DFT (r2SCAN) run on Hf2Al (space group I4/mcm, tetragonal) finished: resistivity ρa at T = 300 K = 66 micro-ohm cm, c-axis resistivity at 300 K = 30 micro-ohm cm